Simulation summary

## Bi$_2$GeTe$_4$ (space group #166), cadmium on the bismuth site, 1 out of 8
SevenNet-l3i5 (machine-learned potential) results
remark: doubtful: it includes the strain energy of another functional's geometry
ΔE$_{sub}$: 0.08 eV

## beta-cobalt(II) sulfate, nitrogen on the oxygen site (3-fold site), 1 out of 32
DFT (PBEsol) results
remark: not the ground state
ΔE$_{sub}$: 3.09 eV

## Pd12AuIn3 (space group P4/mmm), Zn substituting for In (site 2 of 2), 1 in 6
DFT (PBEsol) results
ΔE$_{sub}$: 0.61 eV

## NbS$_8$Se$_2$Sn$_4$ (space group #164), bismuth on the selenium site, 1 out of 6
vdW-DF2 results
remark: doubtful: it includes the strain energy of another functional's geometry
ΔE$_{sub}$: -0.13 eV

## FeMnNi$_4$Pt$_2$ (space group #12), zinc on the iron site, 1 out of 4
r²SCAN+rVV10 results
remark: doubtful: it includes the strain energy of another functional's geometry
ΔE$_{sub}$: -0.49 eV

## AuCuGaSc (space group #216), silver on the copper site, 1 out of 8
DFT (PBEsol) results
ΔE$_{sub}$: 0.05 eV

## C$_4$Hf$_5$N (space group #12), molybdenum on the hafnium site (site 1 of 3), 1 out of 15
optB88-vdW results
remark: doubtful: it includes the strain energy of another functional's geometry
ΔE$_{sub}$: 2.85 eV

## ScSiTi (space group #129), tantalum on the titanium site, 1 out of 8
SCAN results
remark: doubtful: it includes the strain energy of another functional's geometry
ΔE$_{sub}$: 0.18 eV

## rubidium hexafluorozirconate (space group #164), oxygen on the fluorine site, 1 out of 18
HSE06 hybrid DFT results
ΔE$_{sub}$: 4.06 eV

## BaClN$_3$ (space group #11), phosphorus on the nitrogen site (3-fold site), 1 out of 18
HSE06 hybrid DFT results
ΔE$_{sub}$: 1.00 eV

## SeTe$_5$Zn$_6$ (space group #8), aluminum on the zinc site (site 3 of 6), 1 out of 18
DFT (PBEsol) results
remark: doubtful
ΔE$_{sub}$: 0.92 eV

## B2 nickel monoaluminide (space group #221), manganese on the nickel site, 1 out of 16
HSE06 hybrid DFT results
ΔE$_{sub}$: 2.66 eV

## ordered Mg$_{0.4}$Hg$_{0.4}$Zn$_{0.2}$S (space group #8), tellurium on the sulfur site (next to 2 Hg, 1 Mg and 1 Zn), 1 out of 15
PET-OMat-S (machine-learned potential) results
ΔE$_{sub}$: 0.70 eV

## BiCuSr (space group #194), cadmium on the copper site, 1 out of 8
vdW-DF2 results
ΔE$_{sub}$: 0.52 eV

## B1 barium monoxide, rubidium on the barium site, 1 out of 27
vdW-DF3-opt1 results
ΔE$_{sub}$: 3.35 eV

## F$_6$InRh (space group #148), nickel on the rhodium site, 1 out of 4
DFT (PBEsol) results
remark: doubtful
ΔE$_{sub}$: -0.36 eV